Simulation summary

InGa2AlAs4 (space group Pmm2); LDA; volume: 24 Å³ per atom
CuAuF4 (space group C2/m); vdW-DF2; volume: 15 Å³ per atom
Ba4SrTe5 (space group R-3m); rev-vdW-DF2; volume: 42 Å³ per atom
Al4GaP4Sb (space group R3m, no. 160); r²SCAN; volume: 22 Å³ per atom